{"compound": "Pd2Pt3Ga2", "space_group": "C2/m", "method": "DFT (r2SCAN)", "bare intraband plasma frequency ħω_p [eV]": 4.89, "minimum Drude plasma frequency over polarization directions [eV]": 4.46, "plasmonic quality factor −ε_1/ε_2 at 633 nm": 0.30, "solar absorptance α_s (opaque) [%]": 37, "daylight transmittance of a 10 nm film [%]": 24, "hyperbolic bandwidth [eV]": 0.00}
{"compound": "Au3Sn2Ge", "space_group": "Cmc21, #36", "method": "DFT (r2SCAN)", "bare intraband plasma frequency ħω_p [eV]": 4.68, "minimum Drude plasma frequency over polarization directions [eV]": 4.24, "lowest plasmon energy ħω_pl [eV]": 11.22, "plasmonic quality factor −ε_1/ε_2 at 633 nm": 0.50, "solar absorptance α_s (opaque) [%]": 29, "daylight transmittance of a 10 nm film [%]": 16}
{"compound": "Cu6GaSn", "space_group": "P-6m2, #187", "method": "DFT (r2SCAN)", "bare intraband plasma frequency ħω_p [eV]": 7.80, "minimum Drude plasma frequency over polarization directions [eV]": 7.64, "lowest plasmon energy ħω_pl [eV]": 14.18, "plasmonic quality factor −ε_1/ε_2 at 633 nm": 0.50, "solar absorptance α_s (opaque) [%]": 25, "daylight transmittance of a 10 nm film [%]": 34}
{"compound": "tetragonal Sr8Fe8O23", "method": "r2SCAN+U", "bare intraband plasma frequency ħω_p [eV]": 1.82, "minimum Drude plasma frequency over polarization directions [eV]": 1.43, "solar absorptance α_s (opaque) [%]": 72, "daylight transmittance of a 10 nm film [%]": 64, "hyperbolic bandwidth [eV]": 0.00, "average interband ε₂ between 800 and 2500 nm": 7.2}
{"compound": "Mg5CuAu6", "space_group": "Immm, #71", "method": "DFT (r2SCAN)", "bare intraband plasma frequency ħω_p [eV]": 7.74, "minimum Drude plasma frequency over polarization directions [eV]": 7.37, "plasmonic quality factor −ε_1/ε_2 at 633 nm": 1.7, "solar absorptance α_s (opaque) [%]": 16, "daylight transmittance of a 10 nm film [%]": 25, "hyperbolic bandwidth [eV]": 0.00}
{"compound": "TiFeZn", "space_group": "I4mm", "method": "DFT (r2SCAN)", "bare intraband plasma frequency ħω_p [eV]": 3.84, "minimum Drude plasma frequency over polarization directions [eV]": 2.21, "lowest plasmon energy ħω_pl [eV]": 15.00, "solar absorptance α_s (opaque) [%]": 47, "daylight transmittance of a 10 nm film [%]": 22, "hyperbolic bandwidth [eV]": 0.13}
{"compound": "TaTcSi", "space_group": "P-62m, #189", "method": "DFT (r2SCAN)", "bare intraband plasma frequency ħω_p [eV]": 2.80, "minimum Drude plasma frequency over polarization directions [eV]": 2.31, "lowest plasmon energy ħω_pl [eV]": 22.70, "solar absorptance α_s (opaque) [%]": 46, "daylight transmittance of a 10 nm film [%]": 16, "hyperbolic bandwidth [eV]": 0.00}
{"compound": "CaAuGaAl", "space_group": "Amm2, #38", "method": "DFT (r2SCAN)", "bare intraband plasma frequency ħω_p [eV]": 4.56, "minimum Drude plasma frequency over polarization directions [eV]": 4.05, "lowest plasmon energy ħω_pl [eV]": 13.22, "plasmonic quality factor −ε_1/ε_2 at 633 nm": 0.04, "solar absorptance α_s (opaque) [%]": 41, "daylight transmittance of a 10 nm film [%]": 21}
{"compound": "ScPtZn4", "space_group": "P6/mmm", "method": "DFT (r2SCAN)", "bare intraband plasma frequency ħω_p [eV]": 4.98, "lowest plasmon energy ħω_pl [eV]": 14.03, "plasmonic quality factor −ε_1/ε_2 at 633 nm": 0.50, "solar absorptance α_s (opaque) [%]": 37, "daylight transmittance of a 10 nm film [%]": 33, "hyperbolic bandwidth [eV]": 0.00}
{"compound": "Zr5Rh6Zn", "space_group": "Immm, #71", "method": "DFT (r2SCAN)", "bare intraband plasma frequency ħω_p [eV]": 3.78, "minimum Drude plasma frequency over polarization directions [eV]": 2.94, "lowest plasmon energy ħω_pl [eV]": 12.79, "solar absorptance α_s (opaque) [%]": 44, "daylight transmittance of a 10 nm film [%]": 34, "hyperbolic bandwidth [eV]": 0.00}
{"compound": "LaMg2Sn", "space_group": "P4/mmm, #123", "method": "DFT (r2SCAN)", "bare intraband plasma frequency ħω_p [eV]": 4.40, "lowest plasmon energy ħω_pl [eV]": 12.21, "plasmonic quality factor −ε_1/ε_2 at 633 nm": 0.21, "solar absorptance α_s (opaque) [%]": 41, "daylight transmittance of a 10 nm film [%]": 22, "hyperbolic bandwidth [eV]": 0.00}
{"compound": "Y2Cu4Zn5", "space_group": "Immm", "method": "DFT (r2SCAN)", "bare intraband plasma frequency ħω_p [eV]": 4.30, "minimum Drude plasma frequency over polarization directions [eV]": 3.74, "lowest plasmon energy ħω_pl [eV]": 12.68, "plasmonic quality factor −ε_1/ε_2 at 633 nm": 0.85, "solar absorptance α_s (opaque) [%]": 32, "daylight transmittance of a 10 nm film [%]": 34}
{"compound": "CaLaPd10", "space_group": "Pmmm", "method": "DFT (r2SCAN)", "bare intraband plasma frequency ħω_p [eV]": 4.23, "minimum Drude plasma frequency over polarization directions [eV]": 3.56, "lowest plasmon energy ħω_pl [eV]": 7.78, "plasmonic quality factor −ε_1/ε_2 at 633 nm": 0.34, "solar absorptance α_s (opaque) [%]": 37, "daylight transmittance of a 10 nm film [%]": 24}
{"compound": "CoNi3Cu", "space_group": "R3m", "method": "DFT (r2SCAN)", "bare intraband plasma frequency ħω_p [eV]": 6.80, "minimum Drude plasma frequency over polarization directions [eV]": 5.89, "lowest plasmon energy ħω_pl [eV]": 11.41, "plasmonic quality factor −ε_1/ε_2 at 633 nm": 0.63, "solar absorptance α_s (opaque) [%]": 27, "daylight transmittance of a 10 nm film [%]": 22}
{"compound": "Ca3MgAu4", "space_group": "P4/mmm, #123", "method": "DFT (r2SCAN)", "bare intraband plasma frequency ħω_p [eV]": 6.27, "minimum Drude plasma frequency over polarization directions [eV]": 5.83, "lowest plasmon energy ħω_pl [eV]": 10.60, "plasmonic quality factor −ε_1/ε_2 at 633 nm": 0.75, "solar absorptance α_s (opaque) [%]": 27, "daylight transmittance of a 10 nm film [%]": 39}
{"compound": "Pd2Cu5Ag2", "space_group": "C2/m, #12", "method": "DFT (r2SCAN)", "bare intraband plasma frequency ħω_p [eV]": 6.44, "minimum Drude plasma frequency over polarization directions [eV]": 5.97, "plasmonic quality factor −ε_1/ε_2 at 633 nm": 0.74, "solar absorptance α_s (opaque) [%]": 29, "daylight transmittance of a 10 nm film [%]": 33, "hyperbolic bandwidth [eV]": 0.00}